[PET-OMat-S (machine-learned potential)] monoclinic NiCu2Sn2Sb2 (Cm, No. 8): unit cell volume = 286.2 Å³, number of formula units Z = 2
[HISS] triclinic Cr3OsS4 (P-1, No. 2): unit-cell volume (Z = 2) = 220.7 Å³
[PBEsol] tetragonal ZnGa2S4 (zinc thiogallate) (I-42m, No. 121): unit cell volume = 283.7 Å³, number of formula units Z = 2, volume per atom = 20.26 Å³
[r²SCAN+rVV10] monoclinic InGa3Se6 (P21, No. 4): unit cell volume = 1543 Å³, number of formula units Z = 6
[LDA+U] rhombohedral Cd2Zn2SSe3 (R3m, No. 160): unit cell volume (hexagonal axes, 24 atoms) = 560.3 Å³
[r2SCAN] tetragonal La4Ni2Ru (I-42d, No. 122): volume of the conventional unit cell = 705.6 Å³, number of formula units Z = 4
[PET-OMAD-S (machine-learned potential)] monoclinic Be2Si2P3As (C2, No. 5): volume of the conventional unit cell = 272.3 Å³, number of atoms in the cell = 16
[r2SCAN] orthorhombic YSc2InN4 (Pmm2, No. 25): cell volume (8 atoms) = 100.8 Å³
[optB88-vdW] B2 NiAl (Pm-3m): unit cell volume (2 atoms) = 24.05 Å³, volume per atom = 12.02 Å³
[MS-PBEl] tetragonal ZrNi2Sb2 (I4/mmm, No. 139): volume of the unit cell = 180.1 Å³, number of formula units Z = 2
[PBEsol] cubic Nb (niobium metal) (Fm-3m, No. 225): unit cell volume (4 atoms) = 72.42 Å³
[HSEsol] tetragonal Rb2Sn4TeI8 (I4/m, No. 87): volume of the unit cell (30 atoms) = 1218 Å³
[r2SCAN] trigonal LiLaCdAs2 (P3m1, No. 156): cell volume = 241.7 Å³, number of atoms in the cell = 10, volume per atom = 24.17 Å³
[r2SCAN] triclinic Be2GeSiAs2P2 (P1, No. 1): conventional cell volume = 145.4 Å³, number of formula units Z = 1
[r2SCAN] orthorhombic Ba2TeBr2 (Pnma, No. 62): unit cell volume (Z = 4) = 793.4 Å³
[SevenNet-l3i5 (machine-learned potential)] orthorhombic WFe2B3 (Cmcm, No. 63): volume of the conventional unit cell = 215.6 Å³, number of formula units Z = 4, volume per atom = 8.983 Å³